[r2SCAN-L] NbPd4 (I4/m): formation energy from the elements = -0.3 eV/atom
[r2SCAN+rVV10] SrCa3Ni (P-1): elastic stiffness constant C11 = 30.4 GPa, elastic stiffness constant C12 = 11.9 GPa, elastic stiffness constant C13 = 9.7 GPa, elastic stiffness constant C22 = 39.2 GPa, elastic stiffness constant C23 = 12.2 GPa, elastic stiffness constant C33 = 41.0 GPa
[r²SCAN] Th3UC4 (Cmmm), (010) facet: γ_surf = 1.0 J/m²
[r²SCAN] MnGa2S4 (C2/c): G = 27.4 GPa, elastic modulus = 68.5 GPa, Poisson's ratio (μ) = 0.25, density ρ = 3.65 g/cm^3, bulk modulus B = 43.3 GPa, universal anisotropy factor A_U = 0.82 [experimental value: density 3.6 g/cm³ (α, X-ray density)]
[r2SCAN+rVV10] BaAu2P4(001)/Y2SiO5(20-1) interface: d_min (film–substrate) = 1.63 angstrom
[r²SCAN] Sc3GaO6 (Cmc2_1), at 300 K: κ_ph ∥ a = 4.6 W/m-K, lattice thermal conductivity along the b axis = 3.3 W/m-K, c-axis lattice thermal conductivity = 5.6 W/m-K
[PET-MAD-S 1.6 (machine-learned potential)] TiSiC2 (Pmc2_1) (remark: without LO-TO splitting): highest-frequency Γ mode without LO–TO splitting = 868 cm-1
[r²SCAN] La2Cu2O5 (P4_2/m), at 300 K: lattice thermal conductivity along the a axis within a single 100 nm grain = 3.9 W/m-K, single-grain lattice thermal conductivity κ_l (b axis, 100 nm grain) = 3.9 W/m-K, lattice thermal conductivity κ_L of an individual 100 nm crystallite along the c axis = 4.8 W/m-K
[HISS] AgNCO (P2_1/m), nanosheet, 2 layers: E_vac − E_CBM = 4.0 eV
[r2SCAN+rVV10] PbAl6P6Te2S24 (P1): calculated electronic band gap = 1.1 eV
[r2SCAN+rVV10] Na2LiHgBr5 (Cmc21): formation energy from the elements = -1.3 eV/atom
[PBEsol] Ba2Pd3AgIn4 (C222), lead-for-indium substitution (site 2 of 3), 1 in 12: mean density of states in a window of roughly ±0.4 eV centred on E_F = 0.568 states/eV per atom
[PBEsol] MoPd3 (P6_3/mmc): single-crystal elastic constant C33 = 418.4 GPa, single-crystal elastic constant C44 = 73.17 GPa, polycrystalline Poisson's ratio ν (Hill average) = 0.325, polycrystalline longitudinal sound velocity = 5.550 km/s, isotropic aggregate V_S = 2.825 km/s, Θ_D (elastic) = 385.9 K
[r2SCAN+rVV10 shifted to the HSE06 gap] C11H13NO (P2_1): photon energy hν at the 1 per micron onset of direct absorption = 4.78 eV, calculated absorption edge offset above E_g = 0.08 eV, photon energy hν at the 10 per micron onset of direct absorption = 4.83 eV, linear absorption coefficient (direct transitions, 589 nm) = 0.00 per μm, limiting efficiency of a 0.5-micrometre-thick solar cell based on the direct absorption spectrum = 0.0 %
[r²SCAN] Nb5C2 (C2/c) (remark: metallic, and in good metals electrons carry most of the heat): B/G ratio = 2.90, speed of sound (longitudinal) = 6.43 km/s, transverse sound velocity = 3.12 km/s, mean acoustic wave velocity = 3.51 km/s, Debye temperature = 426 K, amorphous limit of the lattice thermal conductivity = 1.2 W/m-K
[r2SCAN+rVV10] AgAlSiTe4 (I-4), at 300 K: third-order force as a percentage of the second-order force for classical thermal displacements = 19, four-phonon scattering as a percentage of all scattering of heat-carrying phonons = 11, percentage contribution of tunneling to thermal conductivity = 2
[HSE06] Sr2GaSiP (P2_1/m), vacancy on the phosphorus sublattice (remark: further charges may be stable): (0/+) level relative to the valence band maximum = 0.43 eV, (0/+) level's depth below the conduction band minimum = 0.01 eV
[r2SCAN+rVV10] LaCoIn2Te (P4/mmm): formation energy from the elements = -0.6 eV/atom
[PET-MAD-S 1.6 (machine-learned potential)] Mg2SnCdSe4 (C2/m): G_VRH = 34.36 GPa, E_VRH = 86.55 GPa, polycrystalline Poisson's ratio ν (Hill average) = 0.260, polycrystalline longitudinal sound velocity = 4.423 km/s, isotropic aggregate V_S = 2.520 km/s, Θ_D (elastic) = 293.9 K
[r²SCAN] La2HfO5 (C2/c): unsigned quadrupole coupling constant (QCC) of Hf = 2240 MHz, highest Hf NQR frequency = 465 MHz
[HSE06] TiPt2Al5 (I4/mmm): lowest ω_opt(Γ) (< 0 if imaginary) = 84.00 cm-1
[HSE06+SOC] SrSnSeS (Pmm2), electrons: S (900 K, doping 1e+18 cm⁻³) = -93 μV K⁻¹, S (900 K, doping 1e+19 cm⁻³) = -276 μV K⁻¹, S (900 K, doping 1e+20 cm⁻³) = -132 μV K⁻¹
[r2SCAN+rVV10] Ba2CdSbP (P2_1/m): EFG tensor eigenvalue V_zz for Cd = 22.8 ×10²¹ V/m², EFG asymmetry (Cd) = 0.48, EFG tensor eigenvalue V_zz for Sb = -11.3 ×10²¹ V/m², EFG asymmetry (Sb) = 0.63, unsigned quadrupole coupling constant (QCC) of Sb = 148 MHz, highest Sb NQR frequency = 41.6 MHz
[r²SCAN] Yb3Cu4Si4 (C2/m), aluminum-for-silicon substitution (6-fold site), 1 in 12 (remark: doubtful: two programs disagree under PBEsol): mean density of states in a window of roughly ±0.4 eV centred on E_F = 3.288 states/eV per atom
[r²SCAN] ordered GaAl2O5 (Pnnm): energy above the convex hull = 111 meV/atom, cohesive energy per atom = 5.64 eV/atom, density ρ = 3.52 g/cm^3
[r²SCAN] CaNi5P2 (Immm): DOS at the Fermi level = 0.64 per eV per atom
[r2SCAN+rVV10] Ce4C2Br5 (Immm): net magnetization = 0.4 μ_B/atom
[r²SCAN] ordered Ga0.5Al1.5O3 (P-1), at 600 K: third-order force as a percentage of the second-order force for classical thermal displacements = 18, four-phonon scattering as a percentage of all scattering of heat-carrying phonons = 6, percentage contribution of tunneling to thermal conductivity = 10
[r2SCAN+rVV10] Sr2Pd3Bi5 (Ibam), (101) facet: work function = 4.0 eV
[r²SCAN] AgCuPtO4 (C2/m) (remark: may be too low, without LO-TO splitting): ω_max = 632 cm-1
[HSE06] SnPbO2 (Pbcm), 2 + 2 superlattice: calculated electronic band gap = 2.1 eV
[r2SCAN+SOC] Ba2MgGa2P4 (C2/m) (remark: The undoped crystal's own electrons and holes change the coefficient by 10 μV/K or more up to 10¹⁹ per cm³ at 600 K and up to 10²⁰ at 900 K, and the second set's often at heavier doping and lower temperature too. Those values, of which some even have their sign reversed, hang on the gap, and on giving electrons and holes the same relaxation time. r2SCAN usually makes a gap too narrow. HSE06 gives these bands a gap of 0.91 eV): electrical conductivity per relaxation time σ/τ of the undoped material at 300 K = 0.00015 ×10¹⁸ per Ω m s, electrical conductivity per relaxation time σ/τ of the undoped material at 600 K = 0.086 ×10¹⁸ per Ω m s, electrical conductivity per relaxation time σ/τ of the undoped material at 900 K = 0.86 ×10¹⁸ per Ω m s